tetragonal GaRa3O5 [I4/mcm] by r2SCAN → formation enthalpy -2.4 eV atom⁻¹
monoclinic Zn2NiSc8 [C2/m] by r2SCAN → stiffness coefficient c46 2.5 GPa